cubic potassium tantalate ((001)-plane biaxial strain: +1.5%) was studied in PET-MAD-S 1.6 (machine-learned potential), where its strain energy equals 7.506 meV per atom and its average in-plane normal stress (+ tensile, − compressive) equals 6.151 GPa.
Within PET-OMat-S (machine-learned potential), Si4GeSn3 in Cm is found to have an arithmetic mean of the Voigt and Reuss shear moduli of 34.64 GPa and an E<sub>Hill</sub> of 86.34 GPa.